DFT results

FrTlMnCl4 (space group P21/m) | r²SCAN+U+rVV10 shifted to the HSE06 gap | E_onset (direct absorption, α = 1/μm): 4.76 eV | computed E_onset − E_g: 0.07 eV | E_onset (direct absorption, α = 10/μm): 5.26 eV | coefficient of direct absorption for 589 nm light: 0.00 per μm | ideal solar cell efficiency η (thickness L = 0.5 μm, direct absorption): 0.0 %
CaBi2ZrO6 (space group R3) | r²SCAN shifted to the HSE06 gap | E_onset (direct absorption, α = 1/μm): 4.40 eV | computed E_onset − E_g: 0.09 eV | E_onset (direct absorption, α = 10/μm): 4.45 eV | coefficient of direct absorption for 589 nm light: 0.00 per μm | ideal solar cell efficiency η (thickness L = 0.5 μm, direct absorption): 0.0 %
Ni5(TeO3)4Cl2 (space group C2/c) | r²SCAN+U+rVV10 shifted to the HSE06 gap | E_onset (direct absorption, α = 1/μm): 4.56 eV | computed E_onset − E_g: 0.29 eV | E_onset (direct absorption, α = 10/μm): 4.87 eV | coefficient of direct absorption for 589 nm light: 0.00 per μm | ideal solar cell efficiency η (thickness L = 0.5 μm, direct absorption): 0.0 %
C14H12BrNO4 (space group C2) | r²SCAN+rVV10 shifted to the HSE06 gap | E_onset (direct absorption, α = 1/μm): 4.60 eV | computed E_onset − E_g: 0.03 eV | E_onset (direct absorption, α = 10/μm): 4.66 eV | coefficient of direct absorption for 589 nm light: 0.00 per μm | ideal solar cell efficiency η (thickness L = 0.5 μm, direct absorption): 0.0 %
C38H38O4 (space group P-1) | r²SCAN+rVV10 shifted to the HSE06 gap | E_onset (direct absorption, α = 1/μm): 4.02 eV | computed E_onset − E_g: 0.17 eV | E_onset (direct absorption, α = 10/μm): 4.07 eV | coefficient of direct absorption for 589 nm light: 0.00 per μm | ideal solar cell efficiency η (thickness L = 0.5 μm, direct absorption): 0.0 %
(H3O)In(HPO3)2 (space group P63mc) | r²SCAN+rVV10 shifted to the HSE06 gap | E_onset (direct absorption, α = 1/μm): 6.95 eV | computed E_onset − E_g: 1.03 eV | E_onset (direct absorption, α = 10/μm): 7.30 eV | coefficient of direct absorption for 589 nm light: 0.00 per μm | ideal solar cell efficiency η (thickness L = 0.5 μm, direct absorption): 0.0 %
Cu5Mn2O10 (space group P-1) | r²SCAN+U shifted to the HSE06 gap | E_onset (direct absorption, α = 1/μm): 2.80 eV | computed E_onset − E_g: 0.01 eV | E_onset (direct absorption, α = 10/μm): 2.90 eV | coefficient of direct absorption for 589 nm light: 0.00 per μm | ideal solar cell efficiency η (thickness L = 0.5 μm, direct absorption): 6.9 %
orthorhombic LaScO3 (space group Pnma) | r²SCAN shifted to the HSE06 gap | E_onset (direct absorption, α = 1/μm): 6.03 eV | computed E_onset − E_g: 0.18 eV | E_onset (direct absorption, α = 10/μm): 6.31 eV | coefficient of direct absorption for 589 nm light: 0.00 per μm | ideal solar cell efficiency η (thickness L = 0.5 μm, direct absorption): 0.0 %
Sr3In2F12 (space group P4/mbm) | r²SCAN shifted to the HSE06 gap | E_onset (direct absorption, α = 1/μm): 7.27 eV | computed E_onset − E_g: 0.15 eV | E_onset (direct absorption, α = 10/μm): 8.12 eV | coefficient of direct absorption for 589 nm light: 0.00 per μm | ideal solar cell efficiency η (thickness L = 0.5 μm, direct absorption): 0.0 %
CsPd2Cl5 (space group Pnma) | r²SCAN+rVV10 shifted to the HSE06 gap | E_onset (direct absorption, α = 1/μm): 3.01 eV | computed E_onset − E_g: 0.13 eV | E_onset (direct absorption, α = 10/μm): 3.19 eV | coefficient of direct absorption for 589 nm light: 0.00 per μm | ideal solar cell efficiency η (thickness L = 0.5 μm, direct absorption): 4.7 %
C9H13Cl2CoNS2 (space group P-1) | r²SCAN+rVV10 shifted to the HSE06 gap | E_onset (direct absorption, α = 1/μm): 3.56 eV | computed E_onset − E_g: 0.05 eV | E_onset (direct absorption, α = 10/μm): 5.06 eV | coefficient of direct absorption for 589 nm light: 0.00 per μm | ideal solar cell efficiency η (thickness L = 0.5 μm, direct absorption): 0.6 %
ZnInSnCl5 (space group C2/c) | r²SCAN+rVV10 shifted to the HSE06 gap | E_onset (direct absorption, α = 1/μm): 3.93 eV | computed E_onset − E_g: 0.16 eV | E_onset (direct absorption, α = 10/μm): 4.14 eV | coefficient of direct absorption for 589 nm light: 0.00 per μm | ideal solar cell efficiency η (thickness L = 0.5 μm, direct absorption): 0.1 %
SrBiF5 (space group C2/c) | r²SCAN shifted to the HSE06 gap + spin-orbit coupling | E_onset (direct absorption, α = 1/μm): 5.19 eV | computed E_onset − E_g: 0.02 eV | E_onset (direct absorption, α = 10/μm): 5.43 eV | coefficient of direct absorption for 589 nm light: 0.00 per μm | ideal solar cell efficiency η (thickness L = 0.5 μm, direct absorption): 0.0 %
Ra3CaTa2O9 (space group P-3m1) | r²SCAN shifted to the HSE06 gap | E_onset (direct absorption, α = 1/μm): 5.15 eV | computed E_onset − E_g: 0.25 eV | E_onset (direct absorption, α = 10/μm): 5.43 eV | coefficient of direct absorption for 589 nm light: 0.00 per μm | ideal solar cell efficiency η (thickness L = 0.5 μm, direct absorption): 0.0 %
C8H12N2S2Zn2 (space group Cmc21) | r²SCAN+rVV10 shifted to the HSE06 gap | E_onset (direct absorption, α = 1/μm): 4.43 eV | computed E_onset − E_g: 0.13 eV | E_onset (direct absorption, α = 10/μm): 4.87 eV | coefficient of direct absorption for 589 nm light: 0.00 per μm | ideal solar cell efficiency η (thickness L = 0.5 μm, direct absorption): 0.0 %
C12H12Cl2N2Zn (space group P21/m) | r²SCAN+rVV10 shifted to the HSE06 gap | E_onset (direct absorption, α = 1/μm): 3.77 eV | computed E_onset − E_g: 0.02 eV | E_onset (direct absorption, α = 10/μm): 3.83 eV | coefficient of direct absorption for 589 nm light: 0.00 per μm | ideal solar cell efficiency η (thickness L = 0.5 μm, direct absorption): 0.3 %